Simulation summary

With r²SCAN, we obtain for C15 ScAl₂ a Drude plasma energy ħΩ_p of 4.16 eV, a root-mean-square Fermi velocity of 4.58 ×10⁵ m/s and an electrical resistivity times electron MFP of 13.7 ×10⁻¹⁶ Ω m².
Calculations on LiTbGe (P-62m) with r²SCAN yield a Drude plasma energy ħΩ_p of 0.76 eV, a root-mean-square Fermi velocity of 3.68 ×10⁵ m/s, an electrical resistivity times electron MFP of 368 ×10⁻¹⁶ Ω m², a lowest plasma frequency ωp of 0.50 eV, an ωp,max of 1.10 eV and an electrical resistivity times electron mean free path (ρ·λ) for transport along the best axis of 204 ×10⁻¹⁶ Ω m².
Calculations on La₃TiSb₅ (P6₃/mcm) with r2SCAN+rVV10 yield a Drude plasma energy ħΩ_p of 3.10 eV, a root-mean-square Fermi velocity of 5.37 ×10⁵ m/s, an electrical resistivity times electron MFP of 33.2 ×10⁻¹⁶ Ω m², a lowest plasma frequency ωp of 1.99 eV, an ωp,max of 4.57 eV and an electrical resistivity times electron mean free path (ρ·λ) for transport along the best axis of 18.4 ×10⁻¹⁶ Ω m².
With r²SCAN, we obtain for Ru₂AlGe (Pmma) a Drude plasma energy ħΩ_p of 5.88 eV, a root-mean-square Fermi velocity of 5.93 ×10⁵ m/s, an electrical resistivity times electron MFP of 10.3 ×10⁻¹⁶ Ω m², a lowest plasma frequency ωp of 5.17 eV, an ωp,max of 6.28 eV and an electrical resistivity times electron mean free path (ρ·λ) for transport along the best axis of 9.36 ×10⁻¹⁶ Ω m².
With r²SCAN, we obtain for Mg₄Rh₃Ag (I4/mmm) a Drude plasma energy ħΩ_p of 5.40 eV, a root-mean-square Fermi velocity of 7.76 ×10⁵ m/s, an electrical resistivity times electron MFP of 13.9 ×10⁻¹⁶ Ω m², a lowest plasma frequency ωp of 5.01 eV, an ωp,max of 5.58 eV and an electrical resistivity times electron mean free path (ρ·λ) for transport along the best axis of 12.8 ×10⁻¹⁶ Ω m².
Calculations on LaYCu2 (Amm2) with r²SCAN yield a Drude plasma energy ħΩ_p of 3.24 eV, a root-mean-square Fermi velocity of 3.54 ×10⁵ m/s, an electrical resistivity times electron MFP of 17.8 ×10⁻¹⁶ Ω m², a lowest plasma frequency ωp of 2.82 eV, an ωp,max of 3.56 eV and an electrical resistivity times electron mean free path (ρ·λ) for transport along the best axis of 15.7 ×10⁻¹⁶ Ω m².
Calculations on Hf₃Zr₃MnSn₂ (P6̄2m) with r²SCAN yield a Drude plasma energy ħΩ_p of 2.80 eV, a root-mean-square Fermi velocity of 2.82 ×10⁵ m/s, an electrical resistivity times electron MFP of 19.3 ×10⁻¹⁶ Ω m², a lowest plasma frequency ωp of 1.65 eV, an ωp,max of 4.26 eV and an electrical resistivity times electron mean free path (ρ·λ) for transport along the best axis of 8.90 ×10⁻¹⁶ Ω m².
Calculations on Ca5Sn3 (I4/mcm) with r²SCAN yield a Drude plasma energy ħΩ_p of 2.12 eV, a root-mean-square Fermi velocity of 2.74 ×10⁵ m/s, an electrical resistivity times electron MFP of 42.9 ×10⁻¹⁶ Ω m², a lowest plasma frequency ωp of 1.19 eV, an ωp,max of 3.26 eV and an electrical resistivity times electron mean free path (ρ·λ) for transport along the best axis of 25.4 ×10⁻¹⁶ Ω m².
Calculations on La₃Pd₂Ag₄ (C2/m) with r²SCAN yield a Drude plasma energy ħΩ_p of 3.34 eV, a root-mean-square Fermi velocity of 4.09 ×10⁵ m/s, an electrical resistivity times electron MFP of 19.3 ×10⁻¹⁶ Ω m², a lowest plasma frequency ωp of 3.03 eV, an ωp,max of 3.71 eV and an electrical resistivity times electron mean free path (ρ·λ) for transport along the best axis of 16.0 ×10⁻¹⁶ Ω m².
With r²SCAN, we obtain for Sr₃Cu₄Zn₇ (C2/m) a Drude plasma energy ħΩ_p of 4.88 eV, a root-mean-square Fermi velocity of 5.92 ×10⁵ m/s, an electrical resistivity times electron MFP of 13.7 ×10⁻¹⁶ Ω m², a lowest plasma frequency ωp of 3.79 eV, an ωp,max of 5.46 eV and an electrical resistivity times electron mean free path (ρ·λ) for transport along the best axis of 11.4 ×10⁻¹⁶ Ω m².
With r²SCAN, we obtain for Fe₂Ni₉Ga (P4/mmm) a Drude plasma energy ħΩ_p of 4.91 eV, a root-mean-square Fermi velocity of 4.62 ×10⁵ m/s, an electrical resistivity times electron MFP of 12.1 ×10⁻¹⁶ Ω m², a lowest plasma frequency ωp of 4.60 eV, an ωp,max of 5.05 eV and an electrical resistivity times electron mean free path (ρ·λ) for transport along the best axis of 11.4 ×10⁻¹⁶ Ω m².
With r²SCAN, we obtain for Ce3ZnS6 (Cmc21) a Drude plasma energy ħΩ_p of 0.20 eV, a root-mean-square Fermi velocity of 0.14 ×10⁵ m/s, an electrical resistivity times electron MFP of 185 ×10⁻¹⁶ Ω m², a lowest plasma frequency ωp of 0.07 eV, an ωp,max of 0.27 eV and an electrical resistivity times electron mean free path (ρ·λ) for transport along the best axis of 119 ×10⁻¹⁶ Ω m².
Calculations on ScCoCuIn (F-43m) with r²SCAN yield a Drude plasma energy ħΩ_p of 3.66 eV, a root-mean-square Fermi velocity of 4.46 ×10⁵ m/s and an electrical resistivity times electron MFP of 17.6 ×10⁻¹⁶ Ω m².
Calculations on Ba₂Pd₅In₃ (Ibam) with r²SCAN yield a Drude plasma energy ħΩ_p of 3.02 eV, a root-mean-square Fermi velocity of 4.29 ×10⁵ m/s, an electrical resistivity times electron MFP of 25.4 ×10⁻¹⁶ Ω m², a lowest plasma frequency ωp of 2.51 eV, an ωp,max of 3.37 eV and an electrical resistivity times electron mean free path (ρ·λ) for transport along the best axis of 22.3 ×10⁻¹⁶ Ω m².
Calculations on Y₆MnSn₂ (P6̄2m) with r²SCAN yield a Drude plasma energy ħΩ_p of 1.65 eV, a root-mean-square Fermi velocity of 2.24 ×10⁵ m/s, an electrical resistivity times electron MFP of 43.9 ×10⁻¹⁶ Ω m², a lowest plasma frequency ωp of 1.14 eV, an ωp,max of 2.35 eV and an electrical resistivity times electron mean free path (ρ·λ) for transport along the best axis of 22.9 ×10⁻¹⁶ Ω m².
With r²SCAN, we obtain for YFe₆Al₆ (Immm) a Drude plasma energy ħΩ_p of 3.25 eV, a root-mean-square Fermi velocity of 3.59 ×10⁵ m/s, an electrical resistivity times electron MFP of 19.2 ×10⁻¹⁶ Ω m², a lowest plasma frequency ωp of 2.40 eV, an ωp,max of 4.32 eV and an electrical resistivity times electron mean free path (ρ·λ) for transport along the best axis of 12.0 ×10⁻¹⁶ Ω m².
Calculations on MgRhIn₅ (P4/mmm) with r²SCAN yield a Drude plasma energy ħΩ_p of 6.02 eV, a root-mean-square Fermi velocity of 8.87 ×10⁵ m/s, an electrical resistivity times electron MFP of 12.8 ×10⁻¹⁶ Ω m², a lowest plasma frequency ωp of 5.69 eV, an ωp,max of 6.18 eV and an electrical resistivity times electron mean free path (ρ·λ) for transport along the best axis of 12.7 ×10⁻¹⁶ Ω m².
With r²SCAN, we obtain for LiPdGa (P3̄m1) a Drude plasma energy ħΩ_p of 7.09 eV, a root-mean-square Fermi velocity of 9.73 ×10⁵ m/s, an electrical resistivity times electron MFP of 9.73 ×10⁻¹⁶ Ω m², a lowest plasma frequency ωp of 6.81 eV, an ωp,max of 7.63 eV and an electrical resistivity times electron mean free path (ρ·λ) for transport along the best axis of 8.49 ×10⁻¹⁶ Ω m².
With r²SCAN, we obtain for TiV2P (Cmcm) a Drude plasma energy ħΩ_p of 3.48 eV, a root-mean-square Fermi velocity of 3.53 ×10⁵ m/s, an electrical resistivity times electron MFP of 14.9 ×10⁻¹⁶ Ω m², a lowest plasma frequency ωp of 3.24 eV, an ωp,max of 3.86 eV and an electrical resistivity times electron mean free path (ρ·λ) for transport along the best axis of 13.4 ×10⁻¹⁶ Ω m².
With r²SCAN, we obtain for CoIn4 (Im-3m) a Drude plasma energy ħΩ_p of 6.55 eV, a root-mean-square Fermi velocity of 9.04 ×10⁵ m/s, an electrical resistivity times electron MFP of 11.1 ×10⁻¹⁶ Ω m² and a transport spin polarization of 56 %.
With r²SCAN, we obtain for CaCuGe3 (I4mm) a Drude plasma energy ħΩ_p of 5.56 eV, a root-mean-square Fermi velocity of 9.72 ×10⁵ m/s, an electrical resistivity times electron MFP of 18.1 ×10⁻¹⁶ Ω m², a lowest plasma frequency ωp of 2.36 eV, an ωp,max of 6.60 eV and an electrical resistivity times electron mean free path (ρ·λ) for transport along the best axis of 13.3 ×10⁻¹⁶ Ω m².
With r²SCAN, we obtain for ScNi₅Al₇ (Imm2) a Drude plasma energy ħΩ_p of 2.82 eV, a root-mean-square Fermi velocity of 3.42 ×10⁵ m/s, an electrical resistivity times electron MFP of 23.9 ×10⁻¹⁶ Ω m², a lowest plasma frequency ωp of 2.23 eV, an ωp,max of 3.71 eV and an electrical resistivity times electron mean free path (ρ·λ) for transport along the best axis of 15.2 ×10⁻¹⁶ Ω m².
With r²SCAN, we obtain for Li₁₃Si₄ (Pbam) a Drude plasma energy ħΩ_p of 2.17 eV, a root-mean-square Fermi velocity of 4.91 ×10⁵ m/s, an electrical resistivity times electron MFP of 55.0 ×10⁻¹⁶ Ω m², a lowest plasma frequency ωp of 1.15 eV, an ωp,max of 3.11 eV and an electrical resistivity times electron mean free path (ρ·λ) for transport along the best axis of 28.9 ×10⁻¹⁶ Ω m².
Calculations on Pt₂GaSn (P2₁/m) with r²SCAN yield a Drude plasma energy ħΩ_p of 6.55 eV, a root-mean-square Fermi velocity of 9.90 ×10⁵ m/s, an electrical resistivity times electron MFP of 11.8 ×10⁻¹⁶ Ω m², a lowest plasma frequency ωp of 5.43 eV, an ωp,max of 7.56 eV and an electrical resistivity times electron mean free path (ρ·λ) for transport along the best axis of 9.09 ×10⁻¹⁶ Ω m².